DFT results

According to r2SCAN+rVV10, KBa4Nb3S12 in P-1 has a conventional cell volume of 1239 Å³ and a number of atoms in the cell of 40.